r²SCAN+U predicts that TiSn2O4 (#135) has a total magnetic moment of 0.00 μB per formula unit.

r²SCAN+rVV10 predicts that MnNiP (#129) (remark: other calculations of this phase find no net moment) has a magnetic moment of 3.11 μB per formula unit.

r²SCAN+U gives CuFe2TiO6 (#1) a total magnetic moment of 9.0 μB per formula unit.

B3LYP predicts that Y2Fe14B (#136) has a M_tot per f.u. of 35.75 μ_B.

r²SCAN predicts that CaNi7Pt48Zn7Sn (#216) (remark: the magnetic order is undecided) has a total magnetic moment of 12.27 μB per formula unit.

r²SCAN predicts that La6WO12 (#148) has a net moment per formula unit of 0.00 μB.

r²SCAN+rVV10 gives GeSiH (#164) a total magnetic moment per formula unit of 0.00 μB.

HSE predicts that Be2AlPSe2 (#186) has a total spin moment of 0.00 μB per formula unit.

r²SCAN+rVV10 gives RbAgRuCl6 (#5) a total spin moment of 2.00 μB/formula unit.

r²SCAN gives Co2NiSi (Cmcm) a magnetic moment per formula unit of 0.00 μB.

GGA-PBEsol predicts that TaVAu10 (#44) (remark: not the ground state) has a magnetic moment of 1.63 μB per formula unit.

PBE+U gives Ca8VGe2O14 (#5) (remark: another spin order may be lower) a net moment per formula unit of 1.0 μB.

r²SCAN predicts that VAg4 (C2/m) has a net magnetic moment of 0.00 μB/formula unit.

r²SCAN+rVV10 gives Na16Hg3Te8 (#139) a net moment of 0.00 μB/formula unit.

optB86b-vdW gives Zr2CH2 (#164) a net magnetic moment of 0.00 μB per formula unit.

r²SCAN predicts that NiIrO4 (#109) has a net moment of 1.01 μB/formula unit.